DFT results

Crystal  Method  Remark  Result
Co(0001) on PbO(001) (litharge structure)  r2SCAN+rVV10 with HSE06 band edges  -  electron barrier 0.64 eV
YIn on a Ge (111) substrate  r2SCAN with HSE06 band edges  this method failed its lab check  electron barrier 0.45 eV; hole barrier 0.20 eV